Computed values

When CsTlI4 (I-4) is calculated with r2SCAN, the unit cell volume (12 atoms) is 595.4 Å³.
We ran r2SCAN on Pb4PtIr3O14 (C2/m) and found that its unit cell volume (Z = 2) is 552.6 Å³.
When paraelectric LiNbO3 (R-3c) is calculated with HSE06, the unit cell volume (hexagonal axes) is 315.5 Å³ and the number of atoms in the cell is 30.
When omeiite (OsAs2) (Pnnm) is calculated with PET-OMAD-S (machine-learned potential), the unit cell volume (Z = 2) is 101.3 Å³.
When Sc3BiSeS5 (P21/m) is calculated with PBEsol, the unit cell volume is 415.3 Å³, the number of formula units Z is 2 and the volume per atom is 20.76 Å³.
We ran r2SCAN on Ru2Rh3Pt4 (C2/m) and found that its unit cell volume (18 atoms) is 258.5 Å³.
We ran r²SCAN+rVV10 on TlCrGeTe3 (P21/m) and found that its unit cell volume (12 atoms) is 352.4 Å³.
We ran PBEsol on ScRh2CoB (P4/mmm) and found that its unit cell volume is 63.80 Å³ and its number of formula units Z is 1.
When B2 DyAl is calculated with PET-OMat-S (machine-learned potential), the unit cell volume is 46.39 Å³ and the number of atoms in the cell is 2.
We ran PBEsol on InGa6N4As3 (R3m) and found that its unit cell volume (hexagonal axes) is 690.1 Å³, its number of formula units Z is 3 and its volume per atom is 16.43 Å³.
When CdBeF4 (I41/a) is calculated with r2SCAN, the unit cell volume is 253.7 Å³ and the number of atoms in the cell is 24.
When NaInSb (P-3m1) is calculated with r²SCAN+rVV10, the unit cell volume (6 atoms) is 185.8 Å³ and the volume per atom is 30.96 Å³.
We ran r2SCAN on NaLi5Ni6Sn6 (P21/m) and found that its unit cell volume (36 atoms) is 578.2 Å³ and its volume per atom is 16.06 Å³.
We ran r2SCAN on Nb4AlC3 MAX phase and found that its unit cell volume (Z = 2) is 207.5 Å³ and its volume per atom is 12.97 Å³.
We ran r²SCAN+rVV10 on Zr5Ge2Te2 (Cmce) and found that its unit cell volume is 763.2 Å³, its number of formula units Z is 4 and its volume per atom is 21.20 Å³.
We ran r2SCAN on Ba3ZrO5 (P2/c) and found that its unit cell volume is 651.6 Å³ and its number of atoms in the cell is 36.
We ran rev-vdW-DF2 on ZrSi4C3Ge2 (R3m) and found that its unit cell volume (hexagonal axes, Z = 3) is 432.8 Å³.
We ran rev-vdW-DF2 on Ga2SSe2 (P-3m1) and found that its unit cell volume is 107.0 Å³, its number of formula units Z is 1 and its volume per atom is 21.41 Å³.
We ran SevenNet-l3i5 (machine-learned potential) on Zn2SnSiO6 (R3) and found that its unit cell volume (hexagonal axes) is 306.1 Å³, its number of formula units Z is 3 and its volume per atom is 10.20 Å³.
When Au3AgNi2 (P4/mmm) is calculated with r2SCAN, the unit cell volume (Z = 1) is 90.64 Å³.
When CoVO4 (C2/m) is calculated with r2SCAN, the unit cell volume (Z = 4) is 252.9 Å³ and the volume per atom is 10.54 Å³.
When CuAu-type MnRh is calculated with PBEsol, the unit cell volume is 26.66 Å³ and the number of formula units Z is 1.
When SrNiSi (P4/nmm) is calculated with PET-OMat-S (machine-learned potential), the unit cell volume (6 atoms) is 142.5 Å³.
We ran r2SCAN on Lu2MoO5 (P42/m) and found that its unit cell volume is 406.7 Å³ and its number of formula units Z is 4.
We ran r2SCAN on Co2NiBe2 (I4/mmm) and found that its unit cell volume (Z = 2) is 91.60 Å³.
We ran TM on ZrRu4Al3 (P4/mmm) and found that its unit cell volume is 114.0 Å³ and its number of formula units Z is 1.
When BaSrCaONF (Pnma) is calculated with HSE06, the unit cell volume is 434.9 Å³, the number of formula units Z is 4 and the volume per atom is 18.12 Å³.
We ran MACE-MPA-0 (machine-learned potential) on In5AlP2As4 (R3) and found that its unit cell volume (hexagonal axes, Z = 3) is 988.2 Å³.
We ran PET-OMat-S (machine-learned potential) on MoCoGe (P-62m) and found that its unit cell volume (9 atoms) is 121.8 Å³.
We ran r2SCAN on TiCd (P4/nmm) and found that its unit cell volume (4 atoms) is 74.88 Å³.
We ran PBEsol on Heusler FeCo2Ge (Fm-3m) and found that its unit cell volume (16 atoms) is 180.2 Å³.
When Sr2CuWO6 (I4/m) is calculated with PBEsol, the unit cell volume is 246.1 Å³ and the number of atoms in the cell is 20.